Q: What does SevenNet-l3i5 (machine-learned potential) give for TiHfSr2O6 (space group P4mm, #99)?
A: The volume of the unit cell is 133.8 Å³ and the number of formula units Z is 1.

Q: What does DFT (PBEsol) give for V2ZrTe4 (space group C2/m, #12)?
A: The unit cell volume is 332.6 Å³, the number of formula units Z is 2 and the volume per atom is 23.76 Å³.

Task: estimate the SevenNet-l3i5 (machine-learned potential) result for Hg4CdSeTe4 (space group R3m, #160).
Answer: unit cell volume (hexagonal axes) 1067 Å³ and number of formula units Z 3

Q: What does SevenNet-0+D3(BJ) (machine-learned potential) give for Zr3HfO8 (space group I-42m, #121)?
A: The unit cell volume is 272.7 Å³ and the number of atoms in the cell is 24.

Q: What does DFT (PBEsol) give for cubic magnesium hexafluorozirconate?
A: The unit cell volume (Z = 4) is 510.0 Å³.

Q: What does r2SCAN meta-GGA give for AlIn2AsSb2 (space group F222, #22)?
A: The unit cell volume is 591.2 Å³, the number of formula units Z is 4 and the volume per atom is 24.63 Å³.

Task: estimate the r2SCAN meta-GGA result for SnCsTe2S (space group P1, #1).
Answer: cell volume V (Z = 2) 398.3 Å³ and volume per atom 39.83 Å³

Task: estimate the r2SCAN meta-GGA result for InGa2PAs2 (space group Imm2).
Answer: volume of the unit cell 283.6 Å³, number of formula units Z 2 and volume per atom 23.63 Å³

Task: estimate the DFT (PBE) result for ZrCuCsTe3 (space group Cmcm, #63).
Answer: conventional cell volume (24 atoms) 800.9 Å³ and volume per atom 33.37 Å³

Task: estimate the r²SCAN+U+rVV10 result for CsFeO2 (space group I-42d).
Answer: unit-cell volume 291.2 Å³ and number of formula units Z 4

Task: estimate the r2SCAN meta-GGA result for Pt3CuRhTa (space group R3m, #160).
Answer: unit cell volume (hexagonal axes) 273.9 Å³, number of formula units Z 3 and volume per atom 15.22 Å³

Task: estimate the DFT (PBEsol) result for NbZr2CTe (space group Cmcm, #63).
Answer: volume of the unit cell (Z = 4) 352.6 Å³

Task: estimate the r2SCAN meta-GGA result for CoZr2Ge2 (space group C2/m, #12).
Answer: conventional cell volume (Z = 4) 338.0 Å³

Task: estimate the r2SCAN meta-GGA result for CrBiTeO6 (space group P312, #149).
Answer: unit cell volume 115.6 Å³ and number of atoms in the cell 9

Q: What does r²SCAN+rVV10 give for SnBeNaF7 (space group P21/c, #14)?
A: The unit-cell volume is 540.4 Å³ and the number of atoms in the cell is 40.

Q: What does r2SCAN meta-GGA give for Ca2LiGe2 (space group P4/mbm, #127)?
A: The cell volume (Z = 2) is 241.6 Å³.